DFT results

- Cl6KRe (Fm-3m): TM (remark: another spin order may be lower) total spin moment 2.00 μB/formula unit